Simulation summary

orthorhombic Co4NiPt3 [C222] by PBEsol+DMFT -> γ 197.68 mJ/(mol K²)
triclinic Ca2O10Si2SnTi [P-1] by r2SCAN -> isochoric heat capacity C_V at T = 50 K 34 J/(mol K), isochoric heat capacity C_V at T = 100 K 104 J/(mol K), isochoric heat capacity C_V at T = 200 K 214 J/(mol K), isochoric heat capacity C_V at T = 298 K 278 J/(mol K), isochoric heat capacity C_V at T = 600 K 357 J/(mol K), isochoric heat capacity C_V at T = 1000 K 382 J/(mol K)
cubic AlCoHfRu [F-43m] by PBEsol+DMFT -> γ 0.664 mJ/(mol K²)
orthorhombic GaRh6Zn5 [Cmmm] by r2SCAN -> hull distance 0.0 meV/atom, atomization energy per atom 4.09 eV atom⁻¹, total DOS at the Fermi energy 0.38 per eV per atom, Sommerfeld constant without mass enhancement 10.9 mJ/(mol K²), crystal density 10.54 g/cm3
orthorhombic CoZnZr [Cmcm], under uniaxial strain of +0.8% in the [001] direction by PBEsol+DMFT -> γ 5.184 mJ/(mol K²)
Y2Mn3Ge5 [Ibam] by r2SCAN -> hull distance 92 meV/atom, atomization energy per atom 4.19 eV atom⁻¹, total DOS at the Fermi energy 0.47 per eV per atom, Sommerfeld constant without mass enhancement 11.1 mJ/(mol K²), crystal density 6.58 g/cm3
monoclinic Ag2Ba8Ge [Cm] by r2SCAN -> hull distance 78 meV/atom, atomization energy per atom 2.55 eV atom⁻¹, total DOS at the Fermi energy 0.72 per eV per atom, Sommerfeld constant without mass enhancement 18.6 mJ/(mol K²), crystal density 4.26 g/cm3
orthorhombic GeSe2Sn [Pmc2_1] by r2SCAN+rVV10 -> lattice vibrational entropy at 50 K 30.4 J/(mol K), lattice vibrational entropy at 100 K 73.2 J/(mol K), lattice vibrational entropy at 200 K 132.8 J/(mol K), lattice vibrational entropy at 298 K 170.8 J/(mol K), lattice vibrational entropy at 600 K 239.6 J/(mol K), lattice vibrational entropy at 1000 K 290.0 J/(mol K)